Simulation summary

According to SevenNet-l3i5 (machine-learned potential), RbCuGaF6 (P312) has a volume of the unit cell (9 atoms) of 151.7 Å³.

According to r2SCAN, Li₄Bi₂O₅ (P2/c) has a cell volume of 280.5 Å³ and a number of formula units Z of 2.

According to r²SCAN+rVV10, KRu₂As₂ (I4/mmm) has a volume of the unit cell of 210.3 Å³ and a number of atoms in the cell of 10.

At the r2SCAN level, RbAuH₂ (I4/mcm) shows a cell volume of 311.8 Å³, a number of formula units Z of 4 and a volume per atom of 19.49 Å³.